Calculated properties

ZrNa<sub>2</sub>TeO<sub>6</sub> in R-3 | r2SCAN | volume of the unit cell (hexagonal axes, Z = 3): 360.3 Å³ | volume per atom: 12.01 Å³
Ta<sub>3</sub>S<sub>2</sub> in I4/mmm | vdW-DF2 | unit cell volume (Z = 2): 197.0 Å³
La4Ge3 in I-43d | HSE06 | volume of the unit cell: 830.8 Å³ | number of formula units Z: 4 | volume per atom: 29.67 Å³
calcium bismuthide in P-3m1 | r2SCAN (remark: doubtful: it relaxed to a cell whose proportions differ from the given one's by over 8%) | conventional cell volume: 178.7 Å³ | number of atoms in the cell: 5
B1 calcium selenide | MACE-MPA-0 (machine-learned potential) | cell volume (8 atoms): 213.2 Å³
SnSr<sub>2</sub>S<sub>3</sub> in C2/c | PBEsol | unit cell volume: 625.2 Å³ | number of formula units Z: 4
HBr phase III in Cmc21 | r2SCAN+rVV10 | unit cell volume: 171.9 Å³ | number of atoms in the cell: 8 | volume per atom: 21.49 Å³
Co<sub>3</sub>La<sub>2</sub> in P-3m1 | r2SCAN | volume of the unit cell: 117.2 Å³ | number of formula units Z: 1
MnO in R-3m | PBEsol | unit-cell volume (hexagonal axes, Z = 3): 62.35 Å³
CuBS<sub>2</sub> in P2<sub>1</sub> | r2SCAN | unit cell volume: 126.2 Å³ | number of formula units Z: 2
V3CrC4 in Pm-3m | r2SCAN | unit cell volume (Z = 1): 71.36 Å³
SnSi2GeO8 in P1 | CHGNet 0.3.0+D3(BJ) (machine-learned potential) | volume of the conventional unit cell (12 atoms): 169.1 Å³ | volume per atom: 14.09 Å³
Co<sub>5</sub>NbTi<sub>4</sub> in P4/mmm | PBEsol | conventional cell volume (Z = 1): 128.4 Å³
MgLi<sub>7</sub> in P-6m2 | MEAM (force field) | cell volume V: 165.0 Å³ | number of formula units Z: 1
CaP2S4 in I4/m | PBEsol | conventional cell volume (14 atoms): 312.6 Å³ | volume per atom: 22.33 Å³
tungsten dinitride in Fd-3m | PBEsol | volume of the unit cell (Z = 8): 620.2 Å³ | volume per atom: 25.84 Å³
Tc5SiB2 in I4/mcm | r2SCAN | cell volume (32 atoms): 377.9 Å³ | volume per atom: 11.81 Å³
ZnPd<sub>3</sub> in P-6m2 | rSCAN | unit-cell volume (Z = 1): 58.43 Å³
La2NdCuAl2O9 in P2/c, monoclinic | r2SCAN | volume of the unit cell: 660.6 Å³ | number of atoms in the cell: 60
InB<sub>2</sub>N<sub>2</sub>As in Cm | PBEsol | unit-cell volume (24 atoms): 386.5 Å³
ZrCe<sub>3</sub>O<sub>8</sub> in P4/mmm | PBE | unit cell volume: 155.7 Å³ | number of atoms in the cell: 12
MnTl<sub>2</sub>GeTe<sub>4</sub> in I-42m | SevenNet-0 (machine-learned potential) | unit cell volume: 520.2 Å³ | number of formula units Z: 2
tricopper silicide in P4/mmm | PBEsol | unit-cell volume (4 atoms): 47.11 Å³ | volume per atom: 11.78 Å³
Sb<sub>2</sub>Br<sub>9</sub> in P-3m1 | r2SCAN+rVV10 | unit-cell volume (Z = 1): 441.8 Å³
tungsten triselenide in P4/ncc | PBEsol | volume of the unit cell (16 atoms): 456.3 Å³
Zr<sub>2</sub>B<sub>2</sub>N in R-3m | PBEsol | unit-cell volume (hexagonal axes): 162.0 Å³ | number of formula units Z: 3
Sn<sub>2</sub>TiSSe<sub>5</sub> in P3m1 | PET-OMat-S+D3(BJ) (machine-learned potential) | unit-cell volume: 213.1 Å³ | number of atoms in the cell: 9
Mg<sub>3</sub>Se<sub>2</sub>Te in Imm2 | r2SCAN | conventional cell volume: 343.2 Å³ | number of formula units Z: 2 | volume per atom: 28.60 Å³
zirconium mononitride in P6<sub>3</sub>/mmc | PBE | volume of the unit cell: 50.54 Å³ | number of formula units Z: 2
Al<sub>2</sub>InSb<sub>3</sub> in P3m1 | r2SCAN | unit cell volume: 188.1 Å³ | number of atoms in the cell: 6
NbHfSi<sub>2</sub> in Pmmm | PBEsol | cell volume (4 atoms): 64.69 Å³
BaB<sub>2</sub>SnO<sub>6</sub> in R-3 | r2SCANh | volume of the conventional unit cell (hexagonal axes): 385.2 Å³ | number of formula units Z: 3 | volume per atom: 12.84 Å³